First-principles data

Calculations on Nb2TiVS5O3 (Cm) with PBEsol yield a unit-cell volume of 388.7 Å³ and a number of formula units Z of 2.